HSE06 predicts that Al2GaInAg4S8 [Amm2, orthorhombic] has an energy at which optical absorption first reaches 10 per micrometre of 4.012 eV, a reflectance at 589 nm of 17.36 %, a RI at 589 nm of 2.428, an extinction coefficient at 589 nm of 0.013, a RI at 193 nm of 2.535 and an extinction coefficient at 193 nm of 1.265.
PET-OMAD-S (machine-learned potential) gives an aluminum-for-titanium substitution (Al(Ti)) (6-fold site) in alpha-Ti3C2Si (1 of 24 replaced) a substitutional energy of 2.83 eV.
r2SCAN with HSE06 band edges gives interstitial Cu in β-K2CO3 [C2/c] a luminescence band width at 300 K for capture of a hole by the defect with charge -1 of 0.66 eV.
r²SCAN gives TlPdSm [P-62m, hexagonal] an absorption cross section per particle volume (C_abs/V) for a small sphere immersed in water, 400 to 700 nm of 14 μm²/μm³ and an absorption cross section per particle volume (C_abs/V) for a small sphere immersed in water, 700 to 1350 nm of 5.9 μm²/μm³.
HSE06 predicts that MoMgF6 [P-31c, trigonal] has a computed bandgap energy of 2.35 eV.
PET-OMat-S (machine-learned potential) predicts that Al3PtRu2 [Cmmm, orthorhombic] has a V/N of 13.8 Å³ per atom.
PBEsol+DMFT predicts that ZnNi2Sc2 [Immm, orthorhombic] has a maximum long-time d-shell magnetic moment in the paramagnetic phase of 0.033 Bohr magnetons, a max. d-shell μ_inst of 0.987 Bohr magnetons and a quasiparticle mass renormalization of 1.080.
r²SCAN predicts that AlCo5Fe2B2 [P4/mbm, tetragonal] has a local magnetic moment on Fe of 3.19 Bohr magnetons, a local magnetic moment on Al of -0.06 Bohr magnetons and a local magnetic moment on B of -0.09 Bohr magnetons.
r²SCAN predicts that Ba2In4Sn3Ge [P-4m2] has a DOS(E_F) (with SOC) of 0.32 per eV per atom.
r2SCAN+rVV10 predicts that GeAsSe (001) [Pnna]/HfO2 (010) [Pbca], coincidence cell 2 has an interface separation energy of 0.567 J m⁻², a shortest interfacial contact distance of 2.63 angstrom and an interfacial dipole energy of -1.03 eV.
r²SCAN gives AgAu4Sb [Cmmm] an imaginary part of the interband dielectric function at 3 eV of 9.4 and an imaginary part of the interband dielectric function at 5 eV of 5.6.
r2SCAN+rVV10 gives Ti2InN (0001) [P63/mmc]/AlP (110) [F-43m] (remark: this method failed a lab check: work of separation) an interface separation energy of 3.01 J m⁻².